First-principles data

[AMSET (r2SCAN's bands fitted to HSE06's, with spin-orbit coupling)] InTiTaO6 [Pc, #7]: AMSET-calculated hole mobility μ_h at room temperature = 5 cm² V⁻¹ s⁻¹, p-type Seebeck coefficient S (10¹⁹ cm⁻³, 300 K, AMSET) = 526 uV/K, AMSET electrical conductivity at room temperature for a hole concentration of 10¹⁹ cm⁻³ = 6 S/cm, hole drift mobility along the second-best axis at room temperature from AMSET = 5 cm² V⁻¹ s⁻¹, hole mobility at p = 10¹⁹ cm⁻³ and 300 K (AMSET) = 4 cm² V⁻¹ s⁻¹, inverse hole lifetime due to polar phonons in the impurity-free crystal at room temperature = 38.5 per ps